Crystal & Symmetry & Method & Conventional cell volume (hexagonal axes, 12 atoms) [Å³] \\
\hline
rhombohedral CdGaSbTe & R3m, #160 & PBEsol & 374.9 \\